Simulation summary

With r2SCAN0, of the electrons alone, at long wavelengths, we obtain for RbYHf2O6 (space group C2/m) a refractive index of 1.768 and a birefringence of 0.167.
With PBE, we obtain for scheelite-type PbWO₄ (space group I4₁/a) (remark: of the electrons alone, at long wavelengths) a refractive index of 2.17 and a birefringence of 0.0638. Measurements on it find a refractive index of 2.3 (single crystal) and a size of the birefringence of 0.08 (stolzite, at 589 nm).
Calculations on pyrophanite (MnTiO₃) (space group R3̄) with HSE06, on the structure from r2SCAN+U, of the electrons alone, at long wavelengths yield a refractive index of 2.248 and a birefringence of 0.175. Experiment gives it a refractive index of 2.481 (at 589 nm, middle principal value) and a size of the birefringence of 0.27 (pyrophanite, at 589 nm).
Calculations on Mg2Si (space group Fm-3m) with RPBE (remark: of the electrons alone, at long wavelengths) yield a refractive index of 3.90 and a birefringence of 0.000. Experiment gives it a refractive index of 4 (at 550 nm, approximate value).